DFT results

Compound, Symmetry, Functional, Result
HoS, Fm-3m, r2SCAN, conventional cell volume 163.7 Å³; number of atoms in the cell 8
Ni2HfSb, P63/mmc, r2SCAN, conventional cell volume (8 atoms) 124.4 Å³; volume per atom 15.55 Å³
BaAg2SiSe2Te2, #5, LDA, conventional cell volume (16 atoms) 426.5 Å³
CdAlCl5, #71, r2SCAN, conventional cell volume 346.8 Å³; number of atoms in the cell 14